[GGA-PBEsol] MAX-phase CGaTi2, +3% biaxial (11-20) strain at constant perpendicular cell length: calculated band gap = 0.00 eV
[HSE06 hybrid DFT] CGe5 in P3m1: calculated band gap = 0.00 eV
[r2SCAN meta-GGA] As2NiZr6 in P-62m: calculated band gap = 0.00 eV
[HSE06 hybrid DFT] BrHoMoO4 in P-1 (remark: 4f levels left out): calculated band gap = 2.99 eV
[r2SCAN+rVV10] GeMnO3 in Pbca: calculated band gap = 1.07 eV
[HSE06 hybrid DFT] AlTe in Fmm2: calculated band gap = 1.50 eV
[G0W0 with spin-orbit coupling] Bi6O12Te in R-3: calculated band gap = 3.56 eV
[GGA-PBEsol] A15 SnTa3, under uniaxial strain of -1% in the [111] direction: calculated band gap = 0.00 eV [experiment: unstrained SnTa3 (A15, Pm-3n): band gap 0 eV (a metal, no gap)]
[HSE06 hybrid DFT] CeMnO4Rb in Imma: calculated band gap = 2.27 eV
[HSE06 hybrid DFT] EuIn2Sn in P4/mmm: calculated band gap = 0.00 eV
[HSE06 hybrid DFT] Mo3N4Ti in Pm-3m: calculated band gap = 0.00 eV
[r2SCAN meta-GGA] Al2BGaN4 in R3m: calculated band gap = 3.21 eV